Calculated properties

At the r2SCAN with HSE06's shift level, amorphous Ge27Sb25Ga17Te31 (remark: a learned potential made the glass) shows a refractive index at a wavelength of 1550 nm of 4.755.
According to r2SCAN with HSE06's shift, melt-quenched amorphous Si27Se73 (remark: a learned potential made the glass) has a refractive index at a wavelength of 1550 nm of 2.149.
At the r2SCAN with HSE06's shift level, melt-quenched amorphous Sb29Ge22Te49 (remark: a learned potential made the glass) shows a refractive index at a wavelength of 1550 nm of 5.308.
According to r2SCAN with HSE06's shift, melt-quenched amorphous Ge25Sb20Se31Te24 (remark: a learned potential made the glass) has a refractive index at a wavelength of 1550 nm of 4.028.
At the r2SCAN with HSE06's shift level, melt-quenched amorphous As26Te74 shows a refractive index at a wavelength of 1550 nm of 4.635.
According to r2SCAN with HSE06's shift, melt-quenched amorphous Si32Te50S18 (remark: a learned potential made the glass) has a refractive index at a wavelength of 1550 nm of 2.662.
According to r2SCAN with HSE06's shift, amorphous Sb14Te86 has a refractive index at a wavelength of 1550 nm of 4.911.
At the r2SCAN with HSE06's shift level, amorphous Si23Sb21Ag5Te51 (remark: a learned potential made the glass) shows a refractive index at a wavelength of 1550 nm of 4.343.
At the r2SCAN with HSE06's shift level, melt-quenched amorphous Sb41Te31Se28 (remark: a learned potential made the glass) shows a refractive index at a wavelength of 1550 nm of 4.371.
At the r2SCAN with HSE06's shift level, amorphous Si36As24Te40 (remark: a learned potential made the glass) shows a refractive index at a wavelength of 1550 nm of 3.236.
At the r2SCAN with HSE06's shift level, amorphous Ge44Te29Se27 (remark: a learned potential made the glass) shows a refractive index at a wavelength of 1550 nm of 4.120.
According to r2SCAN with HSE06's shift, melt-quenched amorphous Ge38S36Te26 (remark: a learned potential made the glass) has a refractive index at a wavelength of 1550 nm of 3.114.
According to r2SCAN with HSE06's shift, melt-quenched amorphous Si22Sb12Se39Te27 (remark: a learned potential made the glass) has a refractive index at a wavelength of 1550 nm of 2.852.
At the r2SCAN with HSE06's shift level, amorphous As31Sb31Se38 (remark: a learned potential made the glass) shows a refractive index at a wavelength of 1550 nm of 3.957.
At the r2SCAN with HSE06's shift level, melt-quenched amorphous Ge18In16Se37S29 (remark: a learned potential made the glass) shows a refractive index at a wavelength of 1550 nm of 2.435.
According to r2SCAN with HSE06's shift, melt-quenched amorphous Ge24Ag9Te67 (remark: a learned potential made the glass) has a refractive index at a wavelength of 1550 nm of 5.017.
According to r2SCAN with HSE06's shift, melt-quenched amorphous Sb50As16Te34 (remark: a learned potential made the glass) has a refractive index at a wavelength of 1550 nm of 5.555.
At the r2SCAN with HSE06's shift level, melt-quenched amorphous Ge28Sb10Se62 (remark: a learned potential made the glass) shows a refractive index at a wavelength of 1550 nm of 2.768.
According to r2SCAN with HSE06's shift, melt-quenched amorphous Sb24Si13Te63 (remark: a learned potential made the glass) has a refractive index at a wavelength of 1550 nm of 3.935.